| Formula | Space group | System | Functional | Result | measured |
|---|---|---|---|---|---|
| Ba2Mg6Si3 | P-62m | - | DFT (r2SCAN) | magnetic moment per atom 0.00 Bohr magnetons per atom | - |
| Mg3PtO2(BO3)2 | C2/m | - | DFT (r2SCAN) | E above hull 0.0 meV atom⁻¹; atomisation energy per atom 5.72 eV atom⁻¹; density 5.07 g/cc; formation energy per atom including spin-orbit coupling -2.447 eV atom⁻¹ | - |
| NH4(C2HO4)(C2H2O4)·2H2O | P-1, triclinic | - | r²SCAN+rVV10 shifted to the HSE06 gap | refractive index in the long-wavelength limit 1.57; high-frequency relative permittivity 2.45; index of refraction n for 589 nm light 1.58; double refraction at long wavelengths 0.180; optical birefringence at 589 nm 0.191; constringence 55 | - |
| ordered Zr0.5Ti1.5Pt2InSb | C2, monoclinic | - | hybrid DFT (HSE06) | calculated minimum direct energy gap 1.279 eV; harmonic mean of the directional hole effective masses 0.650 m0 | - |
| ordered Ga0.875Al0.125Sb | F-43m, cubic | - | GW (G₀W₀@r²SCAN) | calculated energy gap 0.92 eV | - |
| RbIn5Br6 | C2/m | - | r²SCAN+rVV10 | mean Bader atomic volume of rubidium 28.8 Å³; mean Bader atomic volume of indium 31.9 Å³; mean Bader atomic volume of bromine 40.5 Å³ | - |
| bixbyite In2O3 | Ia-3, cubic | As_i | DD-RSH-CAM | (5+/3+) level relative to the valence band maximum 1.82 eV; (5+/3+) level's depth below the conduction band minimum 1.88 eV; (3+/2+) level relative to the valence band maximum 3.47 eV; (3+/2+) level's depth below the conduction band minimum 0.23 eV; (2+/+) level relative to the valence band maximum 3.60 eV; (2+/+) level's depth below the conduction band minimum 0.10 eV | - |
| Sc4MoRu5 | P4/mmm, tetragonal | - | DFT (r2SCAN) | product of resistivity and electron mean free path along the least favourable axis 35.2 ×10⁻¹⁶ Ω m² | - |
| CaZnO2 | Pna2_1, orthorhombic | N_O, site 4a at 0.1 0.14 0.45 | r²SCAN with HSE06 band edges | emission FWHM at 300 K for hole capture in charge state -1 0.54 eV | - |
| Pd4Al3Ge(10-11) slab | R3, rhombohedral | - | DFT (r2SCAN) | γ_surf 1.29 J/m² | - |
| Ni3Mn2Cr(PO4)6 | P1, triclinic | - | r²SCAN+U | density 3.59 g/cc | - |
| FeAl2O4 | I4_1/amd, tetragonal | - | r²SCAN+U | E above hull 0.0 meV atom⁻¹; density 4.26 g/cc | FeAl2O4 (cubic, Fd-3m): density = 4.3 g/cm³ (298 K) |